According to PET-MAD-S 1.6 (machine-learned potential), SnSe (tin monoselenide) in Pm$\bar{3}$m, No. 221 has a conventional cell volume (2 atoms) of 49.11 Å³. At the MACE-MPA-0 (machine-learned potential) level, MgHf$_{3}$N$_{4}$ in I4/mmm, No. 139 shows a unit cell volume (Z = 2) of 180.4 Å³. At the r2SCAN meta-GGA level, Ca3Au2Hg2Sb4 in P-3m1 shows a cell volume of 299.6 Å³ and a number of atoms in the cell of 11. At the r2SCAN meta-GGA level, RbLiMgTe$_{2}$ in I$\bar{4}$m2, No. 119 shows a volume of the unit cell of 323.0 Å³, a number of formula units Z of 2 and a volume per atom of 32.30 Å³. According to HSE06 hybrid DFT, Zr$_{3}$Pd$_{4}$P$_{4}$ in I$\bar{4}$2m, No. 121 has a conventional cell volume (22 atoms) of 377.7 Å³ and a volume per atom of 17.17 Å³. According to SevenNet-0 (machine-learned potential), AlSbO$_{4}$ (aluminum antimonate) in P3$_{1}$21, No. 152 has a volume of the conventional unit cell of 291.8 Å³ and a number of formula units Z of 3. According to r²SCAN+rVV10, Ga$_{3}$SiCN$_{3}$ in Pm, No. 6 has a unit-cell volume of 87.76 Å³ and a number of formula units Z of 1. According to r2SCAN meta-GGA, Ca$_{2}$YH$_{2}$F$_{5}$ in P3m1, No. 156 has a unit-cell volume (10 atoms) of 119.9 Å³ and a volume per atom of 11.99 Å³. At the r2SCAN meta-GGA level, CsN2 in Immm shows a unit-cell volume of 155.0 Å³, a number of atoms in the cell of 6 and a volume per atom of 25.84 Å³. According to HSE06 hybrid DFT, Ca$_{2}$Mg(PO$_{4}$)$_{2}$·2H$_{2}$O in P$\bar{1}$, No. 2 has a volume of the conventional unit cell of 187.0 Å³ and a number of atoms in the cell of 19. According to r²SCAN+rVV10, In$_{2}$Sb$_{2}$O$_{5}$Cl$_{2}$ in P$\bar{1}$, No. 2 has a cell volume (Z = 2) of 411.0 Å³. At the DFT (PBEsol) level, ordered ZnSn$_{0.5}$Ge$_{0.5}$As$_{2}$ in C2, No. 5 shows a volume of the unit cell (16 atoms) of 380.0 Å³. At the r2SCAN meta-GGA level, Hg$_{2}$Zn$_{2}$STe$_{3}$ in P1, No. 1 shows a unit cell volume of 236.2 Å³, a number of formula units Z of 1 and a volume per atom of 29.52 Å³. According to PET-OMat-S (machine-learned potential), Ge3As4 in Fd-3m has a volume of the conventional unit cell of 1294 Å³, a number of formula units Z of 8 and a volume per atom of 23.10 Å³. At the r2SCAN meta-GGA level, CuMoO4 in Cmcm shows a conventional cell volume of 312.2 Å³, a number of formula units Z of 4 and a volume per atom of 13.01 Å³. At the r2SCAN meta-GGA level, Cs$_{3}$Sb$_{2}$Br$_{9}$ (cesium antimony bromide) in P$\bar{3}$m1, No. 164 shows a volume of the conventional unit cell of 540.5 Å³ and a number of atoms in the cell of 14. According to BLYP+D3(BJ), Ba2AlBiO6 in Fm-3m has a conventional cell volume (Z = 4) of 563.4 Å³. At the DFT (PBEsol) level, alumotantite (aluminum tantalate) shows a cell volume of 241.0 Å³ and a number of formula units Z of 4. At the r2SCAN meta-GGA level, Sr$_{2}$IrTaO$_{6}$ in P6$_{3}$/mmc, No. 194 shows a unit-cell volume of 525.2 Å³ and a number of atoms in the cell of 40. According to r2SCAN meta-GGA, CsCu$_{4}$Se$_{3}$ in P4/mmm, No. 123 has a conventional cell volume (Z = 1) of 168.9 Å³ and a volume per atom of 21.11 Å³. According to DFT (PBE), ordered Hf$_{0.5}$Ti$_{0.5}$Si$_{2}$ in F222, No. 22 has a cell volume V (24 atoms) of 365.9 Å³. At the r²SCAN+rVV10 level, (SeOCl$_{2}$)(PO$_{2}$Cl$_{3}$) in P1, No. 1 shows a unit-cell volume (Z = 1) of 223.4 Å³. At the EAM (force field) level, PtAgCu$_{2}$ in I4/mmm, No. 139 (remark: doubtful: it relaxed to a cell whose proportions differ from the given one's by over 8%) shows a unit cell volume of 108.2 Å³ and a number of formula units Z of 2. According to DFT (PBEsol), CaCdNi5Zn5 in P3m1 has a unit-cell volume of 171.2 Å³, a number of formula units Z of 1 and a volume per atom of 14.27 Å³. At the rev-vdW-DF2 level, Sc$_{3}$Ti$_{2}$N$_{4}$ in P$\bar{3}$m1, No. 164 shows a unit-cell volume (Z = 1) of 105.6 Å³. According to MACE-MPA-0 (machine-learned potential), BaSrHf2O6 in I-42m, #121 has a volume of the unit cell of 288.5 Å³ and a number of formula units Z of 2. At the HSE06 hybrid DFT level, PtAl$_{3}$ in P6$_{3}$/mmc, No. 194 shows a cell volume V (8 atoms) of 126.4 Å³. According to r2SCAN meta-GGA, YNi$_{2}$Zn$_{4}$ in P4$_{2}$/mnm, No. 136 has a unit-cell volume (Z = 2) of 209.3 Å³. According to r2SCAN meta-GGA, ScGaN$_{2}$ in Pmn2$_{1}$, No. 31 has a unit cell volume of 914.4 Å³ and a number of formula units Z of 20. At the PET-OMAD-S (machine-learned potential) level, AlB2-type scandium diboride in P6/mmm, No. 191 shows a unit cell volume of 29.48 Å³ and a number of formula units Z of 1. According to r²SCAN+rVV10, CoPtCu$_{6}$ in P$\bar{6}$m2, No. 187 has a cell volume V (Z = 1) of 95.38 Å³. At the r2SCAN meta-GGA level, KRbAl$_{2}$Si$_{2}$ in P4mm, No. 99 shows a volume of the unit cell of 157.0 Å³ and a number of formula units Z of 1.